Simulation summary

1. cubic BaZrO3 [Pm-3m]: r²SCAN conventional cell volume 74.35 Å³, number of formula units Z 1, volume per atom 14.87 Å³
2. NiHf3S6 [Pnma]: r²SCAN unit cell volume 797.6 Å³, number of atoms in the cell 40
3. BiCuSr [P6_3/mmc, #194]: r²SCAN cell volume V (6 atoms) 166.1 Å³, volume per atom 27.69 Å³
4. BrCl6KTc [C2, #5]: r²SCAN+rVV10 unit cell volume 540.0 Å³, number of atoms in the cell 18, volume per atom 30.00 Å³
5. Ba2LaO12Ti4Tl [Amm2, #38]: r²SCAN volume of the conventional unit cell (40 atoms) 514.8 Å³
6. Au3Cl6Fe [R-3, #148]: r²SCAN+U+rVV10 unit cell volume (hexagonal axes, 30 atoms) 689.4 Å³
7. AlNbPt2 [P4/mmm, #123]: LAK volume of the unit cell (4 atoms) 62.83 Å³
8. GaAl7Sb2As6 [Pmm2]: PBEsol unit cell volume 391.2 Å³, number of formula units Z 1, volume per atom 24.45 Å³
9. NaLi2VO4 [I-42m]: r²SCAN+D3 unit-cell volume 174.9 Å³, number of formula units Z 2, volume per atom 10.93 Å³
10. Ni3SnO5 [Pm]: r²SCAN+U+rVV10 unit-cell volume 729.4 Å³, number of atoms in the cell 72, volume per atom 10.13 Å³
11. Al2Ga2GeO8 [C2/m, #12]: MACE-MPA-0+D3(BJ) (machine-learned potential) volume of the conventional unit cell 270.3 Å³, number of formula units Z 2
12. ordered Li2Mg0.75Cd0.25SiTe4 [P-4, #81]: r²SCAN unit-cell volume 990.4 Å³, number of atoms in the cell 32, volume per atom 30.95 Å³
13. hcp lutetium: r²SCAN volume of the unit cell (2 atoms) 58.20 Å³, volume per atom 29.10 Å³
14. Ni6ScTi [P4/mmm, #123]: r²SCAN cell volume 95.10 Å³, number of formula units Z 1
15. As3Ga6P2Sb [Pmm2, #25]: PET-OMat-S (machine-learned potential) unit cell volume 284.5 Å³, number of formula units Z 1
16. Na2O24Sr10Zn12 [P1, #1]: r²SCAN cell volume 658.1 Å³, number of formula units Z 1
17. MgNb2Ir2Zn3 [I-42d]: r²SCAN cell volume 482.2 Å³, number of atoms in the cell 32
18. Au7PtZr [Imm2, #44]: r²SCAN cell volume V 318.8 Å³, number of formula units Z 2
19. C12H32N2O9 [C2, #5]: r²SCAN+D3(BJ) conventional cell volume 863.0 Å³, number of formula units Z 2
20. Cs2H5Na3 [C2/m, #12]: HSE06 unit cell volume 415.7 Å³, number of formula units Z 2, volume per atom 20.79 Å³
21. Al2LaMg [Cmcm, #63]: r²SCAN volume of the unit cell 377.6 Å³, number of atoms in the cell 16
22. InPt [P2_13, #198]: r²SCAN unit cell volume 143.7 Å³, number of formula units Z 4
23. YAgOS [I-4m2]: RPBE unit-cell volume 305.9 Å³, number of formula units Z 4
24. rock-salt terbium phosphide: r²SCAN volume of the unit cell 184.8 Å³, number of atoms in the cell 8
25. Fe3Ni3Al2 [Pmmm]: r²SCAN cell volume (Z = 1) 93.60 Å³
26. C2MoSi [P-4m2, #115]: PET-OMat-S (machine-learned potential) unit cell volume (Z = 1) 46.86 Å³, volume per atom 11.72 Å³
27. CTaZr [R3m, #160]: r²SCAN unit-cell volume (hexagonal axes, 9 atoms) 138.8 Å³
28. AgKO2 [C2/c, #15]: r²SCAN unit cell volume (16 atoms) 314.5 Å³
29. CsVO3 (cesium metavanadate) [Pbcm, #57]: r²SCAN unit cell volume 388.2 Å³, number of atoms in the cell 20, volume per atom 19.41 Å³
30. B4HfTa [Immm, #71]: r²SCAN unit cell volume 113.5 Å³, number of atoms in the cell 12
31. Cu3MnS4 [P-43m, #215]: r²SCAN unit cell volume (Z = 1) 157.6 Å³
32. CuTe2Zr [P-3m1, #164]: r²SCAN+rVV10 conventional cell volume 92.28 Å³, number of atoms in the cell 4